Q: What does DFT-r2SCAN give for Lu16Zr15SnO56 (space group Cm)?
A: The V/N is 15.8 Å³ per atom.

Task: estimate the DFT-r2SCAN result for Sr3RhIn3Sn2 (space group P-62m).
Answer: electronic density of states N(E_F) with SO coupling 0.69 per eV per atom